LiC [Immm] | MACE-MPA-0 (machine-learned potential) | unit-cell volume: 93.43 Å³ | number of atoms in the cell: 8
Pd6PtCoSi8 [Pm] | MACE-MPA-0 (machine-learned potential) | unit-cell volume: 230.2 Å³ | number of atoms in the cell: 16 | volume per atom: 14.39 Å³
Bi3O4I [P4/mmm] | SevenNet-0 (machine-learned potential) | unit-cell volume: 158.8 Å³ | number of atoms in the cell: 8
MnLa2TlS5 [I4/mcm] | DFT (r2SCAN) | unit-cell volume: 889.6 Å³ | number of formula units Z: 4 | volume per atom: 24.71 Å³
ordered In0.25Al0.75P0.25As0.75 [P3m1] | DFT (LDA) | unit-cell volume: 183.2 Å³ | number of atoms in the cell: 8
Mg5S3SeTe [Imm2] | DFT (LDA) | unit-cell volume: 489.4 Å³ | number of formula units Z: 2 | volume per atom: 24.47 Å³
NiGd3Ge2 [Pnma] | PBE+U | unit-cell volume (Z = 4): 558.0 Å³ | volume per atom: 23.25 Å³
ZrBaN2 [P4/nmm] | PET-OMat-S (machine-learned potential) | unit-cell volume (8 atoms): 148.8 Å³
PbZrCo2 [Fm-3m] | DFT (r2SCAN) | unit-cell volume (Z = 4): 256.0 Å³ | volume per atom: 16.00 Å³
Ca2MgSe3 [Immm] | PET-OMat-S (machine-learned potential) | unit-cell volume (Z = 2): 296.3 Å³
MgCs2I4 [I4/mmm] | MACE-MPA-0 (machine-learned potential) | unit-cell volume: 666.4 Å³ | number of formula units Z: 2
Pd2LaSi2 [I4/mmm] | r²SCAN+rVV10 | unit-cell volume (Z = 2): 181.1 Å³